{"compound": "Ta3Nb2In", "space_group": "C2/m", "method": "r²SCAN", "CIELAB lightness L*": 79, "a* coordinate in CIELAB color space": 1, "colour coordinate b*": 7, "metric chroma C*_ab": 7}